Tl$_{4}$ZnBr$_{6}$ in P4/mnc
functional: r2SCAN+rVV10
E above hull: 25 meV per atom
cohesive energy per atom: 2.78 eV/atom
volumetric mass density: 6.79 g/cm^3
formation energy E$_{f}$ calculated with spin–orbit coupling (SOC): -0.899 eV/atom

C$_{5}$H$_{5}$CuN$_{6}$O in P2$_{1}$/c
functional: r2SCAN + spin-orbit coupling
spin splitting of the valence band: 0.00 meV
linear spin-splitting coefficient for holes: 0.00 eV Å
CB spin splitting: 0.00 meV
spin-splitting strength α in the conduction band: 0.00 eV Å

Ba$_{2}$NbVO$_{6}$ in I4/mmm
functional: r2SCAN+U
hydrostatic pressure coefficient of the energy gap: -23.5 meV/GPa
calculated change in band gap per unit volumetric strain: 3.87 eV
calculated volume deformation potential of the minimum direct band gap: 3.26 eV
d ln M/d ln V: 0.45
bulk modulus B: 165 GPa

TiWSi2C4 in P3m1
functional: r²SCAN
V/N: 12 A^3/atom

LaTaRu in P4/nmm
functional: r²SCAN
unscreened Drude plasma energy: 4.45 eV
ħω of the lowest plasmon: 12.84 eV
solar absorptance at zero transmittance: 44 %
daylight transmittance of a 10 nm film: 20 %
energy width ΔE of the hyperbolic window: 0.00 eV
mean imaginary dielectric constant ε₂ due to interband transitions at wavelengths of 800 to 2500 nm: 25

Mg$_{2}$VSbO$_{6}$ in R3
functional: r²SCAN
hydrostatic pressure coefficient of the energy gap: -2.8 meV/GPa
calculated change in band gap per unit volumetric strain: 0.52 eV
calculated volume deformation potential of the minimum direct band gap: 0.48 eV
d ln M/d ln V: 0.12
bulk modulus B: 186 GPa

BiSc$_{3}$(BO$_{3}$)$_{4}$ in R32, n-type conduction
functional: r2SCAN + spin-orbit coupling
maximum PF/τ at 300 K: 7.1 ×10¹⁰ W/(m K² s)
maximum PF/τ at 600 K: 12 ×10¹⁰ W/(m K² s)
maximum PF/τ at 900 K: 13 ×10¹⁰ W/(m K² s)

Cs$_{3}$RbPb$_{5}$Po(CO$_{3}$)$_{4}$F$_{4}$ in R3m
functional: r²SCAN
volumetric mass density: 5.83 g/cm^3
E$_{compound}$ − E$_{competing}$ phases: 14 meV per atom
cohesive energy per atom: 4.69 eV/atom
N(E$_{F}$): 0.00 per eV per atom

SrS2O7 in P-1
functional: r²SCAN
44 component of the elastic stiffness tensor in Voigt notation: 12.9 GPa
55 component of the elastic stiffness tensor in Voigt notation: 20.4 GPa
66 component of the elastic stiffness tensor in Voigt notation: 8.3 GPa
14 component of the elastic stiffness tensor in Voigt notation: -6.9 GPa
15 component of the elastic stiffness tensor in Voigt notation: 1.0 GPa
16 component of the elastic stiffness tensor in Voigt notation: -8.2 GPa

Cs$_{3}$SbO$_{4}$ in Imm2, at the lattice parameters of Cs$_{3}$BiO$_{4}$
functional: AM05
calculated minimum direct energy gap: 2.815 eV

Rb$_{2}$PdBr$_{3}$F in Amm2
functional: HSE06
calculated minimum direct band gap: 2.55 eV
calculated E$_{g}$^SOC: 2.49 eV

La3IrPt in C2/m, (110) surface, 8.2 Å film
functional: optPBE-vdW
calculated energy gap: 0.0 eV

Pt12Zn3Ge in P4/mmm
functional: r²SCAN
unscreened Drude plasma energy: 4.54 eV
minimum unscreened ħω_p over polarizations: 3.80 eV
plasmonic quality factor −ε$_{1}$/ε$_{2}$ at 633 nm: 0.03
solar absorptance at zero transmittance: 36 %
daylight transmittance of a 10 nm film: 13 %
energy width ΔE of the hyperbolic window: 0.00 eV

Ag$_{2}$Ti$_{4}$O$_{9}$ in C2/m, Ti-on-Ag antisite, chemical potentials from equilibrium with the compound's decomposition products, position 4i, (x, y, z) = (0.02, 0, 0.38)
functional: r2SCAN with HSE06 band edges
remark: further charges may be stable
charge-state +2 formation energy (E$_{F}$ at the VB maximum): 2.50 eV
charge-state +1 formation energy (E$_{F}$ at the VB maximum): 5.28 eV
charge-state 0 formation energy (E$_{F}$ at the VB maximum): 7.87 eV

cubic double perovskite barium yttrium tantalate, N incorporated on the O sublattice
functional: DD-RSH-CAM
remark: The perfect crystal gains by a distortion that a defect or a carrier set off in another calculation, so it is probably unstable at 0 K, and these numbers are for the undistorted form
(2+/3+) thermodynamic transition level above the valence band edge: 1.58 eV
(2+/3+) thermodynamic transition level below the conduction band edge: 4.64 eV
(-/0) thermodynamic transition level above the valence band edge: 2.80 eV
(-/0) thermodynamic transition level below the conduction band edge: 3.42 eV

La$_{6}$Zn$_{5}$Bi in Cmmm
functional: r²SCAN
mean La Bader volume: 25.9 Å^3
mean Zn Bader volume: 27.6 Å^3
mean Bi Bader volume: 39.8 Å^3

CuBSe$_{2}$ in Pna2$_{1}$, at 600 kelvin
functional: r²SCAN
frequency below which phonons contribute 50% of κ$_{L}$ in 100 nm grains: 52 cm⁻¹
frequency below which phonons contribute 90% of κ$_{L}$ in 100 nm grains: 163 cm⁻¹

monolayer HfSe2 on Ag(110)
functional: r2SCAN+rVV10
work per unit area to rigidly separate the interface: 0.792 J/m²
interface distance d: 2.42 Å
work function Φ of the contact: 4.17 eV
change in E$_{vac}$ after adding the 2D layer: 0.675 eV

Nb$_{4}$WIr$_{5}$ in P4/mmm
functional: r²SCAN
L* value: 80
CIE a*: -3
CIELAB yellow-blue coordinate b*: -3
colour coordinate C* (CIELAB): 4

Ba2Pd4GaSn3 in P-4m2
functional: r²SCAN
volumetric mass density: 7.85 g/cm^3

thorium monophosphide in Fm-3m
functional: PBEsol + spin-orbit coupling
electron–phonon coupling constant λ: 0.32
share of the total EPC constant due to the three lowest-frequency phonon branches: 68 %
superconducting T$_{c}$: 0.00 K
T$_{c}$^aniso: 0.00 K
electronic heat capacity coefficient renormalised by electron-phonon coupling: 4.3 mJ/(K² mol of formula units)
sum of the spin-up and spin-down DOS at the Fermi energy: 0.69 per eV per atom

CaNi$_{2}$O$_{4}$ in P-1
functional: r2SCAN+U
energy offset ΔE to the next same-spin valence band: 0.03 eV

TaVO5 in C2/c
functional: r2SCAN+U+rVV10
formation energy: -2.7 eV/atom

ScZrCoZn in P4mm, [001], [100] shear strain component = +1.5%
functional: r²SCAN
density of electronic states g(E) within roughly 0.2 eV on either side of the Fermi level: 0.618 states/eV per atom
Fermi velocity averaged over the Fermi surface: 3.052 10⁵ m/s
spin polarization ratio near the Fermi energy: 1.67 %
largest local magnetic moment (spin contribution): 1.478 μB
E(ε) − E(0): 0.824 meV per atom
shear stress: 1.024 GPa

Bi2Te2Se in P21/m
functional: r2SCAN + spin-orbit coupling
remark: The undoped crystal's own electrons and holes change the coefficient by 10 μV/K or more up to 10¹⁹ per cm³ at 300 K, up to 10²⁰ at 600 K and up to 10²¹ at 900 K, and the second set's often at heavier doping and lower temperature too. Those values, of which some even have their sign reversed, hang on the gap, and on giving electrons and holes the same relaxation time. r2SCAN usually makes a gap too narrow. HSE06 gives these bands a gap of 0.17 eV
undoped Seebeck coefficient along the best-conducting direction at 300 K: -161 μV K⁻¹
undoped Seebeck coefficient along the best-conducting direction at 600 K: -205 μV K⁻¹
undoped Seebeck coefficient along the best-conducting direction at 900 K: -194 μV K⁻¹
Seebeck coefficient S of the undoped material at 300 K along the axis of second-highest conductivity: -94 μV K⁻¹
Seebeck coefficient S of the undoped material at 900 K along the axis of second-highest conductivity: 31 μV K⁻¹

Ba$_{2}$BN$_{2}$Br in R-3m
functional: r2SCAN+rVV10
density-of-states mass of conduction electrons: 0.41 m_0
N$_{C}$ (300 K): 6.5e+18 per cm³
gap to the next-higher conduction band: 1.28 eV
effective mass of holes: 4.9 m_0
valence-band density-of-states effective mass: 11 m_0
effective density of states in the valence band at 300 K: 9.4e+20 per cm³

RbSb(PO$_{4}$)$_{2}$ in P-3
functional: r2SCAN shifted to the HSE06 gap
direct optical absorption onset E$_{onset}$ at 1 μm⁻¹: 5.58 eV
calculated energy difference ΔE (absorption onset minus band gap): 0.34 eV
direct optical absorption onset E$_{onset}$ at 10 μm⁻¹: 5.92 eV
α$_{dir}$(589 nm): 0.00 per μm
ideal solar cell efficiency η (thickness L = 0.5 μm, direct absorption): 0.0 %

Ca$_{4}$MgIn$_{3}$ in R-3m
functional: PBEsol
formation energy: -0.4 eV/atom

SrHTe in R3m
functional: r2SCAN+rVV10 shifted to the HSE06 gap
zero-frequency electronic refractive index: 2.36
high-frequency dielectric constant: 5.55
RI at 589 nm: 2.52
Δn(λ → ∞): 0.060
Δn(589 nm): 0.075
constringence: 11

Mg2Ag6B in Fm-3m
functional: r²SCAN
formation energy: 0.1 eV/atom

Fe$_{7}$Ni$_{3}$ in C2/m, (1 1 -2) surface
functional: r²SCAN
E$_{ads}$(O) from r2SCAN: -0.90 eV

NbFeSb(100) on top of Sr$_{2}$Nb$_{2}$O$_{7}$(010)
functional: r2SCAN+rVV10
work of interfacial separation: 1.36 J/m²
minimum atom–atom distance between film and substrate: 1.95 Å